Within DFT (r2SCAN), K$_2$OsNbO$_6$ in P4/mmm, tetragonal is found to have a unit cell volume of 122.4 Å³ and a number of atoms in the cell of 10. Within DFT (r2SCAN), TaVC$_2$ in R$\bar{3}$m, rhombohedral is found to have a unit cell volume (hexagonal axes) of 121.6 Å³ and a number of formula units Z of 3. Na$_2$CuScF$_6$ in Fm$\bar{3}$m, cubic was studied in DFT (r2SCAN), where its unit cell volume equals 565.9 Å³ and its number of atoms in the cell equals 40. Within MACE-MPA-0+D3(BJ) (machine-learned potential), Rh$_3$P$_3$I$_5$Cl in P31m, trigonal is found to have a unit cell volume (12 atoms) of 301.4 Å³. TaNb2Se3 in R32 was studied in hybrid DFT (HSE06), where its unit cell volume (hexagonal axes) equals 311.3 Å³ and its number of formula units Z equals 3. ThCr2Si2-type BaZn$_2$As$_2$ was studied in r2SCAN+rVV10, where its unit cell volume equals 226.4 Å³ and its number of formula units Z equals 2. Hf$_2$Se$_4$IBr$_3$ in P1, triclinic was studied in BEEF-vdW, where its unit cell volume equals 315.0 Å³ and its number of formula units Z equals 1. Within hybrid DFT (HSE06), Cs$_2$PbF$_6$ in P$\bar{3}$m1, trigonal is found to have a unit cell volume (Z = 1) of 186.4 Å³. Within DFT (r2SCAN), PbBi in Amm2 is found to have a unit cell volume of 129.6 Å³ and a number of formula units Z of 2. CdZn$_4$S$_3$Se$_2$ in R3m, rhombohedral was studied in DFT (LDA), where its unit cell volume (hexagonal axes) equals 630.8 Å³ and its number of formula units Z equals 3. Mn$_2$Sb$_3$ in R$\bar{3}$c, rhombohedral was studied in DFT (r2SCAN), where its unit cell volume (hexagonal axes) equals 701.4 Å³ and its number of atoms in the cell equals 30. Within GAM, Ca$_2$MgSbBi in Cmc2$_1$, orthorhombic is found to have a unit cell volume of 618.2 Å³ and a number of atoms in the cell of 20. Within PET-OMat-S (machine-learned potential), Co$_2$NiIn$_3$ in P4/mmm, tetragonal is found to have a unit cell volume (6 atoms) of 92.44 Å³ and a volume per atom of 15.41 Å³. Within r2SCAN+rVV10, LiMnP in Imma is found to have a unit cell volume (24 atoms) of 382.8 Å³. Nd$_4$Zn$_{12}$PbSnGe$_4$ in Pmm2, orthorhombic was studied in DFT (r2SCAN), where its unit cell volume (Z = 1) equals 433.2 Å³. CsNiCl$_3$ in P6$_3$/mmc, hexagonal was studied in hybrid DFT (HSE06), where its unit cell volume equals 279.2 Å³ and its number of formula units Z equals 2. Within DFT-PBE, Ti2InB2 in P-6m2 is found to have a unit cell volume (Z = 1) of 65.25 Å³. WAl in P4/nmm, tetragonal was studied in DFT (r2SCAN), where its unit cell volume (4 atoms) equals 61.36 Å³. TaNbN$_2$ in P3m1, trigonal was studied in PET-OMat-S (machine-learned potential), where its unit cell volume equals 53.57 Å³ and its number of formula units Z equals 1. Within AM05, B2 TiCo in Pm$\bar{3}$m, cubic (remark: doubtful) is found to have a unit cell volume of 25.12 Å³, a number of formula units Z of 1 and a volume per atom of 12.56 Å³. Mg2Zn4S5Te in P3 was studied in PET-OMAD-S (machine-learned potential), where its unit cell volume (Z = 1) equals 259.3 Å³. Zr$_3$TiP$_2$S$_4$ in Pm, monoclinic was studied in rVV10, where its unit cell volume equals 205.7 Å³ and its number of formula units Z equals 1. Within SevenNet-0 (machine-learned potential), LiOsSb$_2$O$_6$ in R3, rhombohedral is found to have a unit cell volume (hexagonal axes, 30 atoms) of 401.2 Å³ and a volume per atom of 13.37 Å³. Within DFT-PBEsol, ScHfIrCo in F-43m is found to have a unit cell volume of 254.4 Å³ and a number of atoms in the cell of 16. SrNi3Ge2 in P63/mmc was studied in r2SCAN+rVV10, where its unit cell volume (Z = 2) equals 196.4 Å³ and its volume per atom equals 16.37 Å³. Within MACE-MPA-0 (machine-learned potential), HfZr$_2$N$_3$ in P$\bar{3}$m1, trigonal is found to have a unit cell volume of 72.30 Å³ and a number of formula units Z of 1. ScAlO$_3$ in R$\bar{3}$, rhombohedral was studied in SevenNet-0 (machine-learned potential), where its unit cell volume (hexagonal axes) equals 308.5 Å³, its number of formula units Z equals 6 and its volume per atom equals 10.28 Å³. Cs$_3$(SH)$_2$(SeH) in P$\bar{1}$, triclinic was studied in hybrid DFT (HSE06), where its unit cell volume equals 594.9 Å³ and its number of atoms in the cell equals 18. In$_2$SnSiO$_6$ in P31m, trigonal was studied in DFT (r2SCAN), where its unit cell volume (10 atoms) equals 154.6 Å³. Ta$_3$Ni$_7$ in P$\bar{1}$, triclinic was studied in DFT (r2SCAN), where its unit cell volume equals 249.0 Å³, its number of atoms in the cell equals 20 and its volume per atom equals 12.45 Å³. Within PET-MAD-S 1.6 (machine-learned potential), fcc Ag is found to have a unit cell volume (4 atoms) of 69.85 Å³. Mg$_2$Pd$_6$B in P6$_3$mc, hexagonal was studied in DFT (r2SCAN), where its unit cell volume equals 262.1 Å³, its number of atoms in the cell equals 18 and its volume per atom equals 14.56 Å³.